{"compound": "VRhIrPt", "space_group": "Pmmm", "method": "r2SCAN", "bulk modulus [GPa]": 289}
{"compound": "rhombohedral CaMgS₂", "space_group": "R-3m", "method": "r2SCAN", "κ_ph,a (300 K, r2SCAN BTE) [W/m-K]": 8.93, "κ_L along b at room temperature (r2SCAN, phonon BTE) [W/m-K]": 8.93, "lattice thermal conductivity along the c axis at room temperature (BTE, r2SCAN) [W/m-K]": 10.47, "mean free path above which phonons carry half of the heat at room temperature (Boltzmann transport, r²SCAN) [nm]": 15.0, "average LTC at room temperature excluding isotope scattering, from r2SCAN Boltzmann transport calculations [W/m-K]": 9.81, "four-phonon scattering fraction for heat-carrying modes at room temperature from the Boltzmann transport equation with r2SCAN [%]": 18.3}
{"compound": "SrO(100)/ZnSe(100) interface", "method": "r²SCAN+rVV10", "interfacial work of separation [J/m2]": 0.88, "minimum interfacial distance [Å]": 1.95, "interface dipole [eV]": -2.64}
{"compound": "cubic ScCo₃C", "space_group": "Pm-3m", "method": "r2SCAN", "V/N [Å³ per atom]": 11}
{"compound": "CsCu3S2", "space_group": "C2/m", "system": "on the lattice of TlCu3S2", "method": "PET-OMat-S (machine-learned potential)", "minimum optical phonon frequency ω_min at the Γ point (imaginary modes negative) [cm^-1]": 44.95}
{"compound": "orthorhombic ScZr₂NiCu₂In₃", "space_group": "Amm2", "method": "r2SCAN", "EFG tensor eigenvalue V_zz for Sc [×10²¹ V/m²]": -1.14, "Sc-site field-gradient asymmetry parameter": 0.46, "magnitude of the Sc quadrupole coupling constant [MHz]": 6.08, "highest ν_NQR(Sc) [MHz]": 1.27, "EFG tensor eigenvalue V_zz for Zr [×10²¹ V/m²]": 2.94, "Zr-site field-gradient asymmetry parameter": 0.23}
{"compound": "monoclinic CaLa₄Co", "space_group": "P2₁/m", "method": "r2SCAN", "distance to the convex hull [meV/atom]": 86, "atomisation energy per atom [eV atom⁻¹]": 3.71, "density ρ [g cm⁻³]": 5.23}
{"compound": "InAl3(BO3)4", "space_group": "R32", "method": "r²SCAN shifted to the HSE06 gap", "lowest photon energy with direct absorption coefficient α_dir ≥ 1 μm⁻¹ [eV]": 5.47, "calculated absorption threshold measured from the band-gap energy [eV]": 0.60, "lowest photon energy with direct absorption coefficient α_dir ≥ 10 μm⁻¹ [eV]": 6.20, "linear absorption coefficient (direct transitions, 589 nm) [per μm]": 0.00, "ideal solar cell efficiency η (thickness L = 0.5 μm, direct absorption) [%]": 0.0}
{"compound": "allabogdanite (diiron phosphide)", "space_group": "Pnma", "method": "r2SCAN", "Fe 3d projected DOS at the Fermi level (states/eV per Fe atom)": 0.30, "P 3p projected DOS at the Fermi level (states/eV per P atom)": 0.034}
{"compound": "full-Heusler ZrFe₂Si", "system": "Fe_Si[0], 32-site supercell", "method": "AM05", "remark": "doubtful: the moment doesn't fit the electron count, so bands are partly filled on this k-mesh", "net magnetic moment of the simulation cell (spin only) [μ_B]": 4.881, "largest single-site spin moment (m_max) [μ_B]": 2.929}
{"compound": "orthorhombic CuAl", "space_group": "Pnma", "method": "r2SCAN", "ħω_ph at 50% of cumulative ρ(77 K) [meV]": 12}
{"compound": "trigonal NiAu₃In₂", "space_group": "P-3m1", "method": "SCAN+rVV10", "V/N [Å³ per atom]": 17}
{"compound": "TlAgNpS3", "space_group": "Cmcm", "method": "r²SCAN shifted to the HSE06 gap", "calculated absorption threshold measured from the band-gap energy [eV]": 0.22, "lowest photon energy with direct absorption coefficient α_dir ≥ 10 μm⁻¹ [eV]": 2.35, "linear absorption coefficient (direct transitions, 589 nm) [per μm]": 1.2, "ideal solar cell efficiency η (thickness L = 0.5 μm, direct absorption) [%]": 19.0}
{"compound": "C7H14ClNO2", "space_group": "P21/m", "method": "r²SCAN+rVV10", "distance to the convex hull [meV/atom]": 93, "atomisation energy per atom [eV atom⁻¹]": 4.35, "density ρ [g cm⁻³]": 1.45}
{"compound": "hexagonal BaFe₄O₇", "space_group": "P6₃/m", "system": "ε_[1-100] = +1.5%, uniaxial", "method": "PBEsol+DMFT", "remark": "not the ground state", "largest long-lived d-shell local moment in the paramagnetic state [μ_B]": 4.723, "max. d-shell μ_inst [μ_B]": 4.748}
{"compound": "tetragonal La₂Ir₄SnAs₃", "space_group": "P-4m2", "method": "r2SCAN", "small-sphere absorption in water over the 400–700 nm range [μm²/μm³]": 14, "small-sphere absorption in water over the 700–1350 nm range [μm²/μm³]": 5.9}
{"compound": "Cu3Sn", "space_group": "P63/mmc", "system": "(0001) surface", "method": "r2SCAN", "remark": "on (0001), next to Cu and Sn", "adsorption energy ΔE_ads of H₂ dissociated into neighboring fragments, calculated with r2SCAN [eV]": 0.70}
{"compound": "Rb2Cu3NpF12", "space_group": "C2", "method": "r²SCAN+rVV10", "net magnetic moment μ [μ_B/atom]": 0.0}
{"compound": "Zn2Ge3O8", "space_group": "C2/m", "system": "holes", "method": "r²SCAN + SOC", "600 K Seebeck coefficient when doped to 1e+18 carriers per cubic centimeter [uV/K]": 728, "600 K Seebeck coefficient when doped to 1e+19 carriers per cubic centimeter [uV/K]": 530, "600 K Seebeck coefficient when doped to 1e+20 carriers per cubic centimeter [uV/K]": 332, "600 K Seebeck coefficient when doped to 1e+21 carriers per cubic centimeter [uV/K]": 141}
{"compound": "tetragonal KNa₂CuH₄", "space_group": "I-4", "method": "r2SCAN", "in-plane (ab) hole effective mass [m₀]": 4.8, "effective mass of holes in the c direction [m₀]": 0.61}
{"compound": "Sr2Mg3In4", "space_group": "Cmce", "method": "r2SCAN", "hyperbolic spectral bandwidth Δ(ħω) [eV]": 0.00, "absorptive part ε_2 of the interband dielectric function averaged from 800 to 2500 nm": 48}
{"compound": "monoclinic BAl₄Sb₅", "space_group": "Cm", "method": "r2SCAN", "enthalpy of formation [eV atom⁻¹]": -0.1}
{"compound": "Ba4Ir3TaO12", "space_group": "R-3m", "system": "(10-14) surface, ending in half a plane of Ba2O2 over Ir, from the bulk band edges", "method": "HSE06", "surface electron affinity χ [eV]": 2.6}
{"compound": "orthorhombic Mg₅Rh₆Bi", "space_group": "Cmmm", "method": "r2SCAN", "Im ε_inter at ħω = 0.5 eV": 33, "Im ε_inter at ħω = 0.75 eV": 30, "Im ε_inter at ħω = 1 eV": 21, "Im ε_inter at ħω = 1.25 eV": 20, "Im ε_inter at ħω = 1.5 eV": 20, "Im ε_inter at ħω = 2 eV": 17}
{"compound": "tetragonal ZrTi₂InC", "space_group": "P4/mmm", "method": "r2SCAN", "logarithmic volume derivative of the magnetic moment": 1.97, "bulk modulus of elasticity [GPa]": 146}
{"compound": "orthorhombic dicalcium silicide", "space_group": "Pnma", "system": "V_Ca, 4c site (0.02, 0.25, 0.18), most favorable growth conditions for this defect", "method": "r²SCAN with HSE06 band edges", "midgap formation energy [eV]": 1.60}
{"compound": "monoclinic LiCa₂SiN₃", "space_group": "P2₁/c", "system": "T = 600 K", "method": "r2SCAN", "median phonon mean free path for heat conduction [nm]": 10, "median group velocity v_g of the heat carriers [km/s]": 3.7, "median relaxation time τ of the heat carriers [ps]": 2.5}
{"compound": "triclinic C₉H₆AuClN₃PS₃", "space_group": "P-1", "method": "rVV10", "remark": "doubtful", "CBM effective mass [m₀]": 4.63}
{"compound": "orthorhombic HfVIr", "space_group": "Imma", "method": "r2SCAN", "unscreened free-carrier plasma energy ħω_p [eV]": 4.10, "minimum Drude plasma frequency over polarization directions [eV]": 3.55, "position of the lowest plasmon resonance [eV]": 16.70, "solar absorptance α_s (opaque) [%]": 41, "daylight transmission at 10 nm thickness [%]": 17, "hyperbolic spectral bandwidth Δ(ħω) [eV]": 0.00}
{"compound": "monoclinic CaAgScSe₃", "space_group": "P2₁/m", "method": "r2SCAN", "conduction-band effective mass at 6° from the a axis [m₀]": 0.36, "m_e*[010] [m₀]": 0.45, "electron effective mass at 6° from the normal to the ab plane [m₀]": 2.0}
{"compound": "Al2GeO4F2", "space_group": "Pnma", "system": "S on F's site, in the growth that favours it most", "method": "r²SCAN with HSE06 band edges", "remark": "further charges may be stable", "midgap formation energy [eV]": 3.73}
{"compound": "tetragonal Ag₂Au₅Zn", "space_group": "I4/mmm", "method": "r2SCAN", "EFG tensor eigenvalue V_zz for Ag [×10²¹ V/m²]": -2.07, "Ag-site field-gradient asymmetry parameter": 0.00, "EFG tensor eigenvalue V_zz for Zn [×10²¹ V/m²]": -0.36, "Zn-site field-gradient asymmetry parameter": 0.00, "magnitude of the Zn quadrupole coupling constant [MHz]": 1.07, "highest ν_NQR(Zn) [MHz]": 0.322}